According to r²SCAN, the Mössbauer hyperfine parameters of 121Sb in monoclinic Sb₃O₄Cl (P2/c, #13) has a mean isomer shift against InSb of -5.10 mm/s.
According to r2SCAN+rVV10, the Mössbauer hyperfine parameters of 121Sb in monoclinic Sb₃PoBr₇ (Cm, #8) has a mean isomer shift against InSb of -8.40 mm/s.
At the r2SCAN+rVV10 level, the Mössbauer hyperfine parameters of 121Sb in monoclinic Sb₃O₂S₂ (C2/m, #12) shows a mean isomer shift against InSb of -4.63 mm/s.
At the r²SCAN level, the 121Sb Mössbauer spectrum of Ni12GeSb3 (P4/mmm) shows a mean isomer shift against InSb of 3.03 mm/s.
At the r²SCAN level, the Mössbauer hyperfine parameters of 121Sb in tetragonal Au₅Sb₃ (P4/mmm, #123) shows a mean isomer shift against InSb of -1.76 mm/s.
At the r²SCAN level, the Mössbauer hyperfine parameters of 121Sb in triclinic Ca₂YFe₄SbO₁₂ (P1̄, #2) shows a mean isomer shift against InSb of 8.09 mm/s.
According to r²SCAN, the Mössbauer hyperfine parameters of 121Sb in monoclinic Zr₄GeSb₇ (Pm, #6) has a mean isomer shift against InSb of 0.13 mm/s.
At the r²SCAN level, the Mössbauer hyperfine parameters of 121Sb in rhombohedral Zr₃TiSb₄ (R3, #146) shows a mean isomer shift against InSb of 0.87 mm/s.
At the r2SCAN+rVV10 level, the Mössbauer hyperfine parameters of 121Sb in monoclinic Ba₃Cu₂Sb₄ (C2/m, #12) shows a mean isomer shift against InSb of 0.48 mm/s.